Crystal & Symmetry & Method & Result \\
\hline
Cu3Se2 & Cmcm & DFT (PBEsol) & unit cell volume (20 atoms) 308.0 Å³ \\
BeZn2PbTe4 & P-42m & DFT-LDA & unit cell volume (Z = 1) 236.0 Å³; volume per atom 29.50 Å³ \\
BaNiO3 & Pm-3m & r2SCAN meta-GGA & unit cell volume (Z = 1) 60.00 Å³ \\
perovskite Ti3AlN & - & HISS & unit cell volume 67.78 Å³; number of atoms in the cell 5 \\
HfOS & P2_13 & r2SCAN meta-GGA & unit cell volume 183.4 Å³; number of atoms in the cell 12; volume per atom 15.28 Å³ \\
Zr2AgN & Cmcm & r2SCAN meta-GGA & unit cell volume (Z = 4) 259.7 Å³ \\
KBiP2S6 & P2_1 & r²SCAN+rVV10 & unit cell volume 478.4 Å³; number of atoms in the cell 20 \\
Na2InNpCl6 & R3 & r²SCAN+U & unit cell volume (hexagonal axes, Z = 3) 878.4 Å³ \\
BaTiAu4Al4 & P4mm & DFT (PBE) & unit cell volume (10 atoms) 206.5 Å³ \\
Ga3AlN4 & P3m1 & DFT (PBEsol) & unit cell volume 89.11 Å³; number of formula units Z 1; volume per atom 11.14 Å³ \\
Pt2Be & Pnma & r2SCAN meta-GGA & unit cell volume (Z = 4) 154.2 Å³; volume per atom 12.85 Å³ \\
BaCa2LaNi & P4/mmm & optB86b-vdW & unit cell volume (5 atoms) 179.1 Å³; volume per atom 35.82 Å³ \\